Computed values

With PBEsol+DMFT, we obtain for the (001) surface of Co2Cu2Al [I4/mmm] (21.3 Å film) a coefficient of the T-linear term in the electronic heat capacity of 29.410 mJ/(mol K²).
Calculations on Ti2ZnTe4 [C2/m] with PBEsol+DMFT yield a coefficient of the T-linear term in the electronic heat capacity of 24.150 mJ/(mol K²).
Calculations on a film, in (110) orientation, of Ir4Cr (~8 Å thick ({210} of the parent cubic lattice)) with PBEsol+DMFT yield a coefficient of the T-linear term in the electronic heat capacity of 22.360 mJ/(mol K²).
Calculations on Na2CuSbS4 [Amm2] with PBEsol+DMFT yield a coefficient of the T-linear term in the electronic heat capacity of 8.504 mJ/(mol K²).